MgAu2Al (P63/mmc, no. 194)
functional: HISS+SOC
volume of the unit cell: 141.7 Å³
number of formula units Z: 2

HgSb4S8 (C2/c)
functional: HSE06 hybrid DFT
cell volume V (104 atoms): 2709 Å³
volume per atom: 26.05 Å³

Sr5O4(O2) (C2/m, no. 12)
functional: HSE06 hybrid DFT
unit cell volume: 361.5 Å³
number of atoms in the cell: 22

La2Ni5C3 (P4/mbm, no. 127)
functional: r2SCAN meta-GGA
volume of the conventional unit cell (20 atoms): 275.4 Å³
volume per atom: 13.77 Å³

AgCu3Al3 (R3m, no. 160)
functional: GGA-PBEsol
volume of the conventional unit cell (hexagonal axes, 21 atoms): 296.4 Å³

Li2AuSb (F-43m, no. 216)
functional: r2SCAN meta-GGA
volume of the conventional unit cell: 281.6 Å³
number of atoms in the cell: 16
volume per atom: 17.60 Å³

Cs2Ag2NpTe4 (C2/m, no. 12)
functional: r2SCAN+rVV10
unit cell volume (Z = 2): 629.6 Å³
volume per atom: 34.98 Å³

MgGe2PbO5 (P3m1, no. 156)
functional: r2SCAN+rVV10
remark: doubtful: it relaxed to a cell whose proportions differ from the given one's by over 8%
unit cell volume: 134.1 Å³
number of atoms in the cell: 9